First-principles data

Crystal & Symmetry & Method & Result \\
\hline
Ba2Sb2S5 & P21/c & DFT-LDA & cell volume (18 atoms) 472.5 Å³ \\
AuBa$_2$Li$_6$ & P4mm & r2SCAN+rVV10 & volume of the unit cell 261.4 Å³; number of atoms in the cell 9 \\
RhGe & Pnma & DFT (PBEsol) & unit cell volume 118.5 Å³; number of atoms in the cell 8; volume per atom 14.82 Å³ \\
AlBiO$_3$ & Pcca & r2SCAN meta-GGA & volume of the unit cell (20 atoms) 267.0 Å³; volume per atom 13.35 Å³ \\
SrPdSnSb & Cmcm & r2SCAN+rVV10 & cell volume V 417.0 Å³; number of atoms in the cell 16; volume per atom 26.06 Å³ \\
BaRh$_4$Sb$_{12}$ & Im$\bar{3}$ & r2SCAN+rVV10 & volume of the conventional unit cell 824.5 Å³; number of atoms in the cell 34 \\
CoTa$_7$ & Im$\bar{3}$m & HSE12s & unit cell volume (Z = 2) 273.2 Å³; volume per atom 17.08 Å³ \\
bcc barium & - & SCAN & unit cell volume (2 atoms) 129.2 Å³ \\